Task: estimate the r2SCAN+U result for UNaCs2OF5 (I4mm, tetragonal).
Answer: electron DOS mass mde 19 m₀, effective density of states at the conduction band edge at 300 K 2e+21 cm⁻³, spacing of the two lowest conduction bands in the spin channel of the CBM 0.01 eV, separation between the spin-up and spin-down conduction band minima 0.63 eV, hole DOS effective mass 23 m₀ and effective density of states at the valence band edge at 300 K 2.8e+21 cm⁻³

Q: What does PBEsol give for rubidium azide (R-3m, rhombohedral)?
A: The electron band mass is 0.97 m₀.

Q: What does r2SCAN+rVV10 give for C13H13BrO4S (P-1, triclinic)?
A: The Vzz(S) is -20.2 ×10²¹ V/m², the (Vxx − Vyy)/Vzz at the S site is 0.25, the absolute value of the nuclear quadrupole coupling constant of sulfur is 33.9 MHz, the highest zero-field quadrupole resonance frequency of the S nuclei is 17.1 MHz, the Vzz(Br) is 73.1 ×10²¹ V/m² and the (Vxx − Vyy)/Vzz at the Br site is 0.06.

Q: What does r2SCAN with HSE06 band edges give for an aluminum-site vacancy in Al3GaN4 (Cm, monoclinic) (site 2a at 0.75 0 0.08, in the growth that favours it most)?
A: The formation energy at the VBM for charge state +3 is 4.94 eV, the formation energy at the VBM for charge state -2 is 11.45 eV and the formation energy at the VBM for charge state -3 is 14.53 eV.

Q: What does r²SCAN give for the (20-21) surface of Hf3Os3GeAs2 (P-62m)?
A: The work function is 4.29 eV.

Q: What does HSE06 give for an aluminum–magnesium defect pair (Al_Si–Mg_Si) in 4H-carborundum (remark: another spin is within 0.1 eV)?
A: The defect magnetic moment μ in the q = 0 state is 3 Bohr magnetons and the defect magnetic moment μ in the q = -1 state is 2 Bohr magnetons.

Task: estimate the r2SCAN+rVV10 result for Ti8Li3B18 (P-6m2, hexagonal).
Answer: formation energy -0.96 eV atom⁻¹

Task: estimate the r2SCAN+rVV10 result for C4H5O3F3 (P-1, triclinic).
Answer: valence-band hole effective mass at an angle of 11° to a 2.1 m₀, hole effective mass at 10° from the normal to the ac plane 9.2 m₀ and hole mass 3° off the c-axis 21 m₀

Task: estimate the r2SCAN+rVV10 result for C6H10N3O6PZn (P-1).
Answer: Vzz(Zn) 2.08 ×10²¹ V/m², (Vxx − Vyy)/Vzz at the Zn site 0.73, absolute value of the nuclear quadrupole coupling constant of zinc 6.13 MHz, highest zero-field quadrupole resonance frequency of the Zn nuclei 1.70 MHz, Vzz(P) 2.82 ×10²¹ V/m² and (Vxx − Vyy)/Vzz at the P site 0.35

Q: What does r2SCAN+U give for PdNiAg2F6 (P-1, triclinic)?
A: The logarithmic derivative of the magnetic moment with respect to volume is -0.04 and the modulus of hydrostatic compression is 51.4 GPa.

Task: estimate the r2SCAN+rVV10 result for C6H11Cd2Cl5N2O3 (P-1, triclinic).
Answer: elastic stiffness constant C45 -0.7 GPa, elastic stiffness constant C46 -0.4 GPa and elastic stiffness constant C56 0.9 GPa

Q: What does r²SCAN give for Se in Cu at 650 K?
A: The intergranular segregation free energy is -0.807 eV, the segregation energy at the most favorable site is -1.11 eV and the volume change per dissolved impurity atom is 7.65 Å3.

Q: What does r²SCAN give for Sn6Pd2Co (P2_1/c, monoclinic)?
A: The 5p orbital population per Sn atom (occupied states) is 2.5 and the DOS-weighted average of E − EF over occupied Sn 5p states is -3.47 eV.

Task: estimate the r²SCAN result for TiMnGaC (P-3m1).
Answer: absolute value of the nuclear quadrupole coupling constant of manganese 10.4 MHz, highest zero-field quadrupole resonance frequency of the Mn nuclei 3.11 MHz, Vzz(Ga) -12.1 ×10²¹ V/m², (Vxx − Vyy)/Vzz at the Ga site 0.00, absolute value of the nuclear quadrupole coupling constant of gallium 50.2 MHz and highest zero-field quadrupole resonance frequency of the Ga nuclei 25.1 MHz

Task: estimate the r²SCAN result for InHf6Sb2 (P-62m, hexagonal).
Answer: ħω_p (intraband, unscreened) 2.28 eV, lowest unscreened intraband plasma energy over electric-field directions 1.50 eV, energy of the lowest plasmon mode 17.39 eV, negative of the ratio of the real to the imaginary part of the permittivity at 633 nm 0.01, solar absorptance of an opaque sample 45 % and T_vis of a 10 nm film 22 %

Q: What does r2SCAN+U give for Fe7P12TeO48 (P1, triclinic)?
A: The shortest P–O bond length is 1.50 angstrom, the shortest Te–O bond length is 1.89 angstrom and the shortest Fe–O bond length is 1.91 angstrom.